We ran r²SCAN+U+rVV10 on CoH₁₀As₄O₁₆ (P1̄, no. 2) and found that its electrons per atom (filled shells, Co 3d) is 7.2, its band centre from the valence band top (filled shells, Co 3d) is -2.11 eV, its electrons per atom (filled shells, H 1s) is 0.3, its band centre from the valence band top (filled shells, H 1s) is -7.70 eV, its electrons per atom (filled shells, As 4s) is 0.6 and its band centre from the valence band top (filled shells, As 4s) is -10.18 eV.
We ran DFT (r2SCAN) on NbNiGa (P-6m2) and found that its electrons per atom (filled shells, Nb 4d) is 4.3, its band centre from the Fermi level (filled shells, Nb 4d) is -2.41 eV, its electrons per atom (filled shells, Ni 3d) is 8.8, its band centre from the Fermi level (filled shells, Ni 3d) is -2.23 eV, its electrons per atom (filled shells, Ga 4s) is 1.1 and its band centre from the Fermi level (filled shells, Ga 4s) is -7.18 eV.
We ran DFT (r2SCAN) on LaCu₄In₈ (I4/mmm, no. 139) and found that its electrons per atom (filled shells, In 5s) is 1.1, its band centre from the Fermi level (filled shells, In 5s) is -5.89 eV, its electrons per atom (filled shells, In 5p) is 2.2 and its band centre from the Fermi level (filled shells, In 5p) is -3.82 eV.
When Sb₂AsP (Pm, no. 6) is calculated with r²SCAN+rVV10, the electrons per atom (filled shells, Sb 5s) is 1.8, the band centre from the Fermi level (filled shells, Sb 5s) is -9.40 eV, the electrons per atom (filled shells, Sb 5p) is 2.9, the band centre from the Fermi level (filled shells, Sb 5p) is -4.17 eV, the electrons per atom (filled shells, As 4s) is 1.8 and the band centre from the Fermi level (filled shells, As 4s) is -11.26 eV.